DFT-r2SCAN predicts that VCoNiGa (I-4m2) has a bare Drude plasma energy of 2.75 eV, a smallest principal Drude plasma energy ħω_p of 2.53 eV, an energy of the lowest-lying plasmon of 16.35 eV, a solar-weighted absorptance of an optically thick sample of 49 %, a visible transmittance T_vis at a film thickness of 10 nm of 14 % and a ⟨ε_2^inter⟩ (800–2500 nm) of 16.
DFT-r2SCAN predicts that orthorhombic Ru6 Ti5 V1 (Immm) has a bare Drude plasma energy of 4.14 eV, a smallest principal Drude plasma energy ħω_p of 3.99 eV, an energy of the lowest-lying plasmon of 10.92 eV, a solar-weighted absorptance of an optically thick sample of 42 %, a visible transmittance T_vis at a film thickness of 10 nm of 9 % and a spectral width of the indefinite-permittivity range of 0.00 eV.
DFT-r2SCAN predicts that SrCa2Zn2In2 (R-3m) has a bare Drude plasma energy of 2.61 eV, a smallest principal Drude plasma energy ħω_p of 2.18 eV, an energy of the lowest-lying plasmon of 10.85 eV, a plasmonic figure of merit −ε′/ε″ at 633 nm of 0.16, a solar-weighted absorptance of an optically thick sample of 47 % and a visible transmittance T_vis at a film thickness of 10 nm of 26 %.
DFT-r2SCAN gives Ir2Al9 (P21/c) a bare Drude plasma energy of 3.13 eV, a smallest principal Drude plasma energy ħω_p of 2.43 eV, an energy of the lowest-lying plasmon of 18.66 eV, a solar-weighted absorptance of an optically thick sample of 43 %, a visible transmittance T_vis at a film thickness of 10 nm of 17 % and a spectral width of the indefinite-permittivity range of 0.00 eV.
r2SCAN+rVV10 predicts that rhombohedral S1 Se3 Te4 Y8 (R-3m) has a bare Drude plasma energy of 2.39 eV, a smallest principal Drude plasma energy ħω_p of 1.42 eV, an energy of the lowest-lying plasmon of 16.39 eV, a plasmonic figure of merit −ε′/ε″ at 633 nm of 0.31, a solar-weighted absorptance of an optically thick sample of 49 % and a visible transmittance T_vis at a film thickness of 10 nm of 51 %.
DFT-r2SCAN gives orthorhombic Ca6 Cu1 Ni2 (Immm) a bare Drude plasma energy of 2.50 eV, an energy of the lowest-lying plasmon of 9.76 eV, a plasmonic figure of merit −ε′/ε″ at 633 nm of 0.71, a solar-weighted absorptance of an optically thick sample of 36 %, a visible transmittance T_vis at a film thickness of 10 nm of 42 % and a spectral width of the indefinite-permittivity range of 0.00 eV.
r2SCAN+rVV10 gives monoclinic F1 La6 P5 (C2/m) a bare Drude plasma energy of 3.36 eV, an energy of the lowest-lying plasmon of 1.22 eV, an optical transparency window width ΔE above the plasmon of 0.32 eV, a solar-weighted absorptance of an optically thick sample of 65 %, a visible transmittance T_vis at a film thickness of 10 nm of 53 % and a spectral width of the indefinite-permittivity range of 0.00 eV.
DFT-r2SCAN gives Ni7Ge4 (Imm2) a bare Drude plasma energy of 4.07 eV, a smallest principal Drude plasma energy ħω_p of 3.39 eV, a plasmonic figure of merit −ε′/ε″ at 633 nm of 0.25, a solar-weighted absorptance of an optically thick sample of 43 %, a visible transmittance T_vis at a film thickness of 10 nm of 35 % and a ⟨ε_2^inter⟩ (800–2500 nm) of 32.
DFT-r2SCAN gives orthorhombic Ge1 Nb1 Ta2 (Cmcm) a bare Drude plasma energy of 3.55 eV, a smallest principal Drude plasma energy ħω_p of 3.21 eV, an energy of the lowest-lying plasmon of 20.72 eV, a solar-weighted absorptance of an optically thick sample of 43 %, a visible transmittance T_vis at a film thickness of 10 nm of 20 % and a spectral width of the indefinite-permittivity range of 0.00 eV.
DFT-r2SCAN predicts that orthorhombic Fe5 Ir1 (Cmmm) has a bare Drude plasma energy of 4.79 eV, a smallest principal Drude plasma energy ħω_p of 3.98 eV, an energy of the lowest-lying plasmon of 15.62 eV, a plasmonic figure of merit −ε′/ε″ at 633 nm of 0.11, a solar-weighted absorptance of an optically thick sample of 38 % and a visible transmittance T_vis at a film thickness of 10 nm of 22 %.
DFT-r2SCAN predicts that cubic Ca3 Ga4 Ni4 (I-43m) has a bare Drude plasma energy of 2.87 eV, an energy of the lowest-lying plasmon of 13.24 eV, a plasmonic figure of merit −ε′/ε″ at 633 nm of 0.13, a solar-weighted absorptance of an optically thick sample of 41 %, a visible transmittance T_vis at a film thickness of 10 nm of 33 % and a ⟨ε_2^inter⟩ (800–2500 nm) of 46.
r2SCAN+rVV10 gives orthorhombic Bi3 Sc4 Se1 (Cmmm) a bare Drude plasma energy of 3.27 eV, a smallest principal Drude plasma energy ħω_p of 3.16 eV, an energy of the lowest-lying plasmon of 15.83 eV, a solar-weighted absorptance of an optically thick sample of 57 %, a visible transmittance T_vis at a film thickness of 10 nm of 32 % and a spectral width of the indefinite-permittivity range of 0.00 eV.